Simulation summary

formula & space group & method & result \\
\hline
K2GdF5 & Pnma & DFT-r2SCAN & max. phonon frequency 443 cm-1; highest Γ-point LO phonon wavenumber 443 cm-1; mean phonon frequency 207 cm-1; equivalent Debye temperature for the first phonon frequency moment 396 K; max. phononic bandgap width 0 cm-1; zero-point energy (ZPE) 38.4 meV atom⁻¹ \\
CrSbS & P2$_1$3 & DFT-r2SCAN & max. phonon frequency 312 cm-1; highest Γ-point LO phonon wavenumber 312 cm-1; mean phonon frequency 199 cm-1; equivalent Debye temperature for the first phonon frequency moment 381 K; max. phononic bandgap width 43 cm-1; zero-point energy (ZPE) 37.0 meV atom⁻¹ \\
Re$_3$As$_7$ & Im$\bar{3}$m & DFT-r2SCAN & max. phonon frequency 273 cm-1; mean phonon frequency 179 cm-1; equivalent Debye temperature for the first phonon frequency moment 343 K; max. phononic bandgap width 0 cm-1; zero-point energy (ZPE) 33.3 meV atom⁻¹; specific heat c$_v$ at 298 K 0.215 kJ/(kg K) \\
Hf$_2$N$_2$S & P6$_3$/mmc & DFT-r2SCAN & max. phonon frequency 722 cm-1; highest Γ-point LO phonon wavenumber 699 cm-1; mean phonon frequency 339 cm-1; equivalent Debye temperature for the first phonon frequency moment 651 K; max. phononic bandgap width 102 cm-1; zero-point energy (ZPE) 63.1 meV atom⁻¹ \\